Calculations on Sr3Ru2O7 (space group I4/mmm) with HSE06 hybrid DFT yield a calculated band gap E$_g$ of 0.00 eV.

With r2SCAN meta-GGA, we obtain for Ga$_2$RuCoLa (space group I-4m2, no. 119) an Im ε$_{inter}$ at ħω = 0.5 eV of 63, an Im ε$_{inter}$ at ħω = 0.75 eV of 56, an Im ε$_{inter}$ at ħω = 1 eV of 37, an Im ε$_{inter}$ at ħω = 1.25 eV of 34, an Im ε$_{inter}$ at ħω = 1.5 eV of 29 and an Im ε$_{inter}$ at ħω = 2 eV of 16.

Calculations on Rb3CuCl5 (space group Ibam) with r²SCAN+rVV10 yield a convex hull distance ΔE$_{hull}$ of 23 meV atom⁻¹, a cohesive energy E$_c$ of 3.26 eV per atom and a mass density of 3.12 g/cm³.

Calculations on MnO(SeO4) (space group C2/c) with r²SCAN+U shifted to the HSE06 gap yield a calculated E$_{onset}$ − E$_g$ of 0.06 eV, a linear absorption coefficient (direct transitions, 589 nm) of 7.5 per μm and a η$_{max}$ of an ideal 0.5 μm thick solar cell (direct transitions only) of 22.6 %.

Calculations on La (space group P6/mmm, no. 191) with r²SCAN+rVV10 yield a mass density of 6.37 g/cm³, a formation energy ΔE$_{cp}$ relative to the most competing phases of 12 meV atom⁻¹, a cohesive energy E$_c$ of 4.22 eV per atom and a DOS at the Fermi level of 1.33 per eV per atom. In the lab, La (P63/mmc) shows a density of 6146 kg/m³ (293 K). In the lab, La (hexagonal, P63/mmc) shows a cohesive energy of 4.47 eV per atom.

Calculations on V2MnPd9 (space group P4/mmm) with HSE06 hybrid DFT yield a mean atomic volume of 15.0 Å3/atom.

With r2SCAN meta-GGA, we obtain for SrBa$_3$Ge$_2$O$_8$ (space group P-3m1, no. 164) (remark: has imaginary modes; without LO-TO splitting) a highest-frequency Γ mode without LO–TO splitting of 820 cm-1.

Calculations on VS2I2 (space group P-1) with HSE06 hybrid DFT yield a calculated band gap E$_g$ of 2.10 eV.

With r²SCAN+rVV10, we obtain for GaCoSb₂ (space group #6) a mass density of 6.80 g/cm³, a formation energy ΔE$_{cp}$ relative to the most competing phases of 152 meV atom⁻¹, a cohesive energy E$_c$ of 3.43 eV per atom and a DOS at the Fermi level of 0.33 per eV per atom.

Calculations on a (110)-oriented surface of Rh$_2$P (space group Fm-3m, no. 225) (outermost layer Rh$_2$P, subsurface Rh$_2$P) with r2SCAN meta-GGA yield a Δz of surface Rh (positive away from the slab center) of -0.06 Å and a Δz of surface P (positive away from the slab center) of -0.06 Å.

Calculations on a two-dimensional (2D) nanosheet of LiCN$_4$H$_2$O with r2SCAN meta-GGA yield a conduction band minimum below the vacuum level of 1.33 eV.

Calculations on Th3HgC (space group Pm-3m) with r2SCAN meta-GGA yield an Im ε$_{inter}$ at ħω = 0.5 eV of 56, an Im ε$_{inter}$ at ħω = 0.75 eV of 27, an Im ε$_{inter}$ at ħω = 1 eV of 29, an Im ε$_{inter}$ at ħω = 1.25 eV of 30, an Im ε$_{inter}$ at ħω = 1.5 eV of 30 and an Im ε$_{inter}$ at ħω = 2 eV of 25.

Calculations on Mg vacancy in Mg3BN3 (space group P4/mmm) (site 2h at 0.5 0.5 0.26) with HSE06 hybrid DFT (remark: further charges may be stable) yield a (-2/-1) level relative to the valence band maximum of 0.75 eV and a (-2/-1) level's depth below the conduction band minimum of 0.51 eV.

Calculations on Sn$_2$Ag$_4$Ca$_3$ (space group C2/m, no. 12) with r2SCAN meta-GGA yield an enthalpy of formation of -0.41 eV per atom.

With HSE06 hybrid DFT, we obtain for Zn$_2$CuP$_2$O$_8$ (space group P-1, no. 2) a largest on-site spin moment of 0.756 μB.

Calculations on SnAlNb$_4$C$_2$ (space group P-6m2, no. 187) with DFT (PBEsol) yield a near-Fermi-level density of states (DOS, window half-width ≈ 0.4 eV) of 0.448 states/eV per atom.

Calculations on valence-band holes in Ga$_2$Sr$_3$P$_4$ (space group Pnnm, no. 58) with HSE06 + spin-orbit coupling yield a S (300 K, doping 1e+18 cm⁻³) of 454 μV/K, a S (300 K, doping 1e+19 cm⁻³) of 261 μV/K and a S (300 K, doping 1e+20 cm⁻³) of 99 μV/K.

With HSE06 hybrid DFT, we obtain for Ru6Cu2IrCo6 (space group Cm) (-0.8% uniaxial strain along [001]) (remark: not the ground state) a near-Fermi-level density of states (DOS, window half-width ≈ 0.4 eV) of 0.487 states/eV per atom, a DOS spin polarization near E$_F$ of -19.00 % and a largest on-site spin moment of 2.272 μB.

Calculations on Mg3Al7Si4O22 (space group Amm2) with HSE06 hybrid DFT yield a calculated band gap E$_g$ of 3.13 eV.

With HSE06 hybrid DFT, we obtain for As substituting for Ga in Mo2Ga2C (space group P63/mmc) (1 in 16) a near-Fermi-level density of states (DOS, window half-width ≈ 0.4 eV) of 0.273 states/eV per atom.

With PBEsol+DMFT at 600 K with a fixed double counting, we obtain for Sn$_2$Fe$_{10}$V$_2$Ti$_3$Ge$_2$Sb (space group I4/mmm, no. 139) (double counting: fixed, bands: pbesol, kelvin: 600) a proportion of states on the magnetic ions at the poorer edge of the DMFT band gap, defined as 0 if the gap is absent or set by a broad band of 0.00 %.

With r2SCAN meta-GGA, we obtain for Nb$_5$ScC$_6$ (space group C2/m, no. 12) a C11 of 561 GPa, a C12 of 141 GPa, a C13 of 164 GPa, a C22 of 564 GPa, a C23 of 165 GPa and a C33 of 537 GPa.

With r2SCAN meta-GGA, we obtain for Pt$_6$Ni$_2$Ta (space group C2/m, no. 12) a shear modulus G of 91.9 GPa, an E-modulus of 246 GPa, a Poisson's ratio of 0.34, a mass density of 18.8 g/cm³, a hydrostatic bulk modulus of 257 GPa and a Ranganathan–Ostoja-Starzewski anisotropy index of 0.58.

With r2SCAN meta-GGA, we obtain for Ti2Nb2W3Si4N13 (space group P3m1) a second-highest principal plasma energy divided by the highest of 1, a solar absorptance α$_s$ (flat surface) of 53 %, a visible light transmittance of a film 200 nm thick of 2 %, a plasmonic quality factor −ε$_1$/ε$_2$ at 555 nm of 0.00, a R(555 nm) of 14 % and a reflectivity difference ΔR between polarisations at λ = 555 nm of 2 points.